DFT results

Compound & Space group & Theory & Width of the photon-energy range with hyperbolic dispersion [eV] & Mean ε2 over 800–2500 nm (interband only, no Drude term) \\
\hline
MgPd2In2 & P4/mbm & r2SCAN & 0.00 & 22 \\